Zr₃RhGa₃Ge₂ (P6̄2m) by DFT (r2SCAN) → unscreened free-carrier plasma energy ħω_p 2.87 eV, lowest bare plasma energy over all polarisations 2.26 eV, lowest plasmon energy ħω_pl 16.85 eV, solar absorptance at zero transmittance 46 %, luminous transmittance of a 10 nm thick film 23 %, width of the photon-energy range with hyperbolic dispersion 0.00 eV
hexagonal CrH by HSEsol → volume per atom 8 A^3/atom
CoHf₂NbS₆ (R3̄) by DFT (r2SCAN) → bulk modulus K 63 GPa
TaMoN (P4/nmm) by DFT (r2SCAN) → crystallographic density Dx 13.06 g/cm³, energy above the convex hull of competing phases 17 meV/atom, cohesive energy (E_coh) 6.98 eV per atom, total density of states (TDOS) at EF 0.24 per eV per atom
Cs₄Au₂PBi (Amm2) by DFT (r2SCAN) → calculated E_gap 1.2 eV
RhSbAs (P2₁/c), Sb vacancy (VSb) by r²SCAN with HSE06 band edges → number of singly occupied orbitals in the 0 charge state 1
HfSnSe₄ (P3̄m1), -1% biaxial strain in the (0001) plane by optB88-vdW (remark: without LO-TO splitting) → highest optical phonon frequency at Γ 250 cm^-1
β-Al0.25In0.25Ga1.5O3/β-Ga2O3 on β-Al0.5Ga1.5O3(−201) by a dielectric-dependent hybrid with spin–orbit coupling (remark: this method failed a lab check: barrier for holes) → ΔEv (β-Al₀.₂₅In₀.₂₅Ga₁.₅O₃ relative to β-Ga₂O₃) 0.118 eV